Calculated properties

| Compound | Functional | Valence band offset ΔE$_v$ (positive if lower in AlGa$_3$N$_4$) [eV] | Conduction band offset ΔE$_c$ (positive if lower in AlGa$_3$N$_4$) [eV] |
|---|---|---|---|
| monoclinic AlGa$_3$N$_4$(010) [wurtzite (11-20)] covered by trigonal Cs$_2$PtC$_2$(10-10) | r2SCAN+rVV10 with HSE06 band edges | 3.76 | 1.54 |